At the r²SCAN level, PdPt2Au (space group R-3m, #166) shows an average volume per atom of 15.7 Å^3/atom.